Ga2Te5 in Cmc21 was studied in HSE06+D3, where its unit cell volume (Z = 4) equals 915.5 Å³. Within r²SCAN+rVV10, K<sub>2</sub>HfReO<sub>6</sub> in R-3m, no. 166 is found to have a unit cell volume (hexagonal axes) of 849.0 Å³ and a number of formula units Z of 6. vacancy-ordered double perovskite rubidium hexabromopalladate(IV) was studied in HSEsol, where its unit cell volume (36 atoms) equals 1112 Å³. Cs<sub>2</sub>PbHgCl<sub>6</sub> in I4/mmm, no. 139 was studied in GGA-PBEsol, where its unit cell volume equals 641.5 Å³, its number of atoms in the cell equals 20 and its volume per atom equals 32.07 Å³.